Calculated properties

hexagonal BaTh3As4 [P6_3/mmc]; DFT-r2SCAN; λ⟨ω²⟩ (r2SCAN) 57 meV²; logarithmic average phonon frequency ω_log in r2SCAN 12.6 meV; Bc(0 K) 0 mT